First-principles data

According to MS1, Sc4ZrSe in C2/c has a density of states N(E) averaged over approximately EF ± 0.4 eV of 0.943 states/eV per atom.
According to hybrid DFT (HSE06), the point defect Pt_Ir in MoIrO6 in P4/mnc (1-in-4 replacement) (remark: doubtful: the cell isn't fully relaxed) has a density of states N(E) averaged over approximately EF ± 0.4 eV of 0.238 states/eV per atom.
According to HSE12, the point defect V_Pd^{×} in RuPt4Pd in P4/mmm (periodic cell with 54 atoms) has a density of states N(E) averaged over approximately EF ± 0.4 eV of 0.803 states/eV per atom.
According to DFT-PBEsol, Mg3Y2Lu2Co2 in C2/m (75% unlike-species pairs, C2/m ordering) has a density of states N(E) averaged over approximately EF ± 0.4 eV of 0.896 states/eV per atom, an arithmetic mean of the Voigt and Reuss shear moduli of 25.37 GPa, a polycrystalline Young's modulus (Hill) of 65.42 GPa, a largest normal-mode wavenumber at the simulation cell's Brillouin-zone center of 257.9 1/cm, an E − E(P2/m ordering) of -6.066 meV per atom and a Poisson's ratio (Hill) of 0.289.
According to hybrid DFT (HSE06), the point defect V_Ti^{×} (13-fold site) in Ti6Al2P in P-62m (periodic cell with 54 atoms) has a density of states N(E) averaged over approximately EF ± 0.4 eV of 0.568 states/eV per atom.
At the BEEF-vdW level, TaNbCo in Fmmm shows a density of states N(E) averaged over approximately EF ± 0.4 eV of 1.007 states/eV per atom.
According to vdW-DF3-opt2, the point defect Ag_Cu in Rh3Cu in I4/mmm (25% Ag-doped) has a density of states N(E) averaged over approximately EF ± 0.4 eV of 1.518 states/eV per atom.
At the hybrid DFT (HSE06) level, HfV2Al3In in Fmm2 shows a density of states N(E) averaged over approximately EF ± 0.4 eV of 0.381 states/eV per atom, an arithmetic mean of the Voigt and Reuss shear moduli of 81.72 GPa, a polycrystalline Young's modulus (Hill) of 204.1 GPa, a largest normal-mode wavenumber at the simulation cell's Brillouin-zone center of 383.9 1/cm, a formation energy referenced to the I4/mmm phases of HfV2In4 and HfV2Al4 of 24.98 meV per atom and a Poisson's ratio (Hill) of 0.249.
According to DFT-PBEsol, 1T-niobium(IV) sulfide has a density of states N(E) averaged over approximately EF ± 0.4 eV of 0.534 states/eV per atom.
According to DFT (r2SCAN), the point defect Mo_Nb in NbNi5 in F-43m (1-in-4 replacement) has a density of states N(E) averaged over approximately EF ± 0.4 eV of 0.849 states/eV per atom.
According to DFT-PBEsol, Ti3Fe3AsP2 in P-62m has a density of states N(E) averaged over approximately EF ± 0.4 eV of 0.760 states/eV per atom and a formation energy referenced to the P-62m phases of TiFeP and TiFeAs of 15.78 meV per atom.
According to HISS, the point defect V_Rh^{×} in RuRh4 in C2/m (periodic cell with 30 atoms) has a density of states N(E) averaged over approximately EF ± 0.4 eV of 0.808 states/eV per atom.
At the optB86b-vdW level, the point defect V_Sn^{×} (13-fold site) in AgSn5 in Fmmm (periodic cell with 24 atoms) shows a density of states N(E) averaged over approximately EF ± 0.4 eV of 0.464 states/eV per atom.
According to DFT (LDA), HfTa2W3C6 in P4mm (constrained to the HfTa2Nb3C6 lattice) has a density of states N(E) averaged over approximately EF ± 0.4 eV of 0.424 states/eV per atom.
According to N12, CaCoAuSi2 in I-4m2 has a density of states N(E) averaged over approximately EF ± 0.4 eV of 0.599 states/eV per atom, an electron spin polarization in an energy window around EF of -13.55 % and a maximum site-projected spin moment of 0.820 Bohr magnetons.
According to hybrid DFT (HSE06), the (100) surface of PtIn5 in P2_1/m (8.3 Å thick film) has a density of states N(E) averaged over approximately EF ± 0.4 eV of 0.403 states/eV per atom.
At the DFT (r2SCAN) level, the point defect Ti_Sc in LaScZn4 in F-43m (1-in-4 replacement) shows a density of states N(E) averaged over approximately EF ± 0.4 eV of 0.605 states/eV per atom, an electron spin polarization in an energy window around EF of 11.22 %, a total spin moment per cell of 2.874 Bohr magnetons and a maximum site-projected spin moment of 1.852 Bohr magnetons.
According to AM05, W substituting for Pd in kotulskite (PdTe) in P63/mmc (1 in 16) has a density of states N(E) averaged over approximately EF ± 0.4 eV of 0.599 states/eV per atom.
At the DFT (r2SCAN) level, Ba3CaCo2Na2N2 in Fmmm shows a density of states N(E) averaged over approximately EF ± 0.4 eV of 0.536 states/eV per atom.
At the LAK level, WC-type hafnium monosulfide shows a density of states N(E) averaged over approximately EF ± 0.4 eV of 0.089 states/eV per atom.
At the DFT-PBEsol level, the point defect V_Zn^{×} in LaPd4Zn in Cmmm (periodic cell with 36 atoms) shows a density of states N(E) averaged over approximately EF ± 0.4 eV of 0.429 states/eV per atom.
At the DFT-PBEsol level, Ca2Pt3ZnSi4 in C222 shows a density of states N(E) averaged over approximately EF ± 0.4 eV of 0.388 states/eV per atom.
According to DFT (r2SCAN), a neutral W-on-Mo antisite (next to 8 Mo) in WMo3 in P4/mmm (32-atom cell) has a density of states N(E) averaged over approximately EF ± 0.4 eV of 0.558 states/eV per atom.
At the r2SCAN+SOC level, CrWB4 in P6/mmm shows a density of states N(E) averaged over approximately EF ± 0.4 eV of 0.354 states/eV per atom, a maximum site-projected spin moment of 2.222 Bohr magnetons and a maximum magnitude of the site-projected orbital moment of 0.004 Bohr magnetons.
At the vdW-DF level, Cu3Au-type VIr3 shows a density of states N(E) averaged over approximately EF ± 0.4 eV of 0.744 states/eV per atom.
At the vdW-DF2 level, Hf substituting for Zr in ZrCuGe in Pnma (1 in 8) shows a density of states N(E) averaged over approximately EF ± 0.4 eV of 0.442 states/eV per atom.
At the r2SCAN+SOC level, Ru2GeSn in P4/mmm shows a density of states N(E) averaged over approximately EF ± 0.4 eV of 0.281 states/eV per atom.
At the optB88-vdW level, ZrTiNbN3 in I4mm shows a density of states N(E) averaged over approximately EF ± 0.4 eV of 0.394 states/eV per atom.
At the rSCAN level, Mg3MoN3 in Cmcm (+0.8% biaxial strain in the (001) plane) shows a density of states N(E) averaged over approximately EF ± 0.4 eV of 0.094 states/eV per atom.
At the HISS level, La3Ir7Rh2 in C2/m shows a density of states N(E) averaged over approximately EF ± 0.4 eV of 0.560 states/eV per atom.
According to DFT (r2SCAN), the point defect H_i^{×} in Pt3Ag5 in R-3m (periodic cell with 32 atoms) has a density of states N(E) averaged over approximately EF ± 0.4 eV of 0.357 states/eV per atom.
According to DFT (r2SCAN), the point defect Pd_Ni (11-fold site) in Ni2Ge (dinickel germanide) in P6_3/mmc (1-in-24 replacement) has a density of states N(E) averaged over approximately EF ± 0.4 eV of 0.556 states/eV per atom.